Calculated properties

CuFe4S4 (Pmm2) by HSE06 -> theoretical band gap 0.52 eV